compound & symmetry & theory & result \\
\hline
Pt$_2$Cu$_5$B & Pbam, no. 55 & r²SCAN & volume of the conventional unit cell (16 atoms) 191.2 Å³ \\
Ti$_7$B$_3$ & C2/m, no. 12 & r²SCAN & volume of the conventional unit cell 534.0 Å³; number of formula units Z 4 \\
Hf$_2$IrSi$_2$ & C2/m, no. 12 & PBEsol & volume of the conventional unit cell 324.0 Å³; number of formula units Z 4; volume per atom 16.20 Å³ \\
W$_2$Si$_3$As$_3$S$_4$ & P-6, no. 174 & r2SCAN+rVV10 & volume of the conventional unit cell 510.2 Å³; number of atoms in the cell 24 \\
IrRhCu2 & P3m1 & r²SCAN & volume of the conventional unit cell (4 atoms) 51.93 Å³ \\
Ti$_3$Fe & Immm, no. 71 & PBEsol & volume of the conventional unit cell (Z = 2) 115.0 Å³ \\
TaHfWC3 & Imm2 & PBE & volume of the conventional unit cell (12 atoms) 135.7 Å³ \\
Np$_2$Te$_5$ & P4$_2$/nmc, no. 137 & PBEsol & volume of the conventional unit cell (Z = 2) 386.2 Å³ \\
Ag$_2$ZnI$_4$ & P-42m, no. 111 & optB88-vdW & volume of the conventional unit cell (Z = 1) 258.5 Å³; volume per atom 36.93 Å³ \\
In$_2$GeTe & I-42d, no. 122 & r²SCAN & volume of the conventional unit cell 524.1 Å³; number of atoms in the cell 16 \\
ZnSnPAs & P3m1, no. 156 & MACE-MPA-0 (machine-learned potential) & volume of the conventional unit cell (4 atoms) 99.79 Å³ \\
orthorhombic tridymite (SiO$_2$) & C222$_1$, no. 20 & MACE-MPA-0 (machine-learned potential) & volume of the conventional unit cell 379.3 Å³; number of formula units Z 8 \\
Y$_3$Zn$_2$Ga & P4/mmm, no. 123 & PET-OMat-S (machine-learned potential) & volume of the conventional unit cell (6 atoms) 137.4 Å³; volume per atom 22.91 Å³ \\
Ag$_2$ZnSiS$_4$ & I-4, no. 82 & PET-OMAD-S (machine-learned potential) & volume of the conventional unit cell 322.7 Å³; number of atoms in the cell 16 \\
TaNbN$_2$ & P-6m2, no. 187 & PBE & volume of the conventional unit cell 43.91 Å³; number of formula units Z 1 \\
Fe$_3$Ir & Pm-3n, no. 223 & PBEsol & volume of the conventional unit cell (Z = 2) 97.28 Å³; volume per atom 12.16 Å³ \\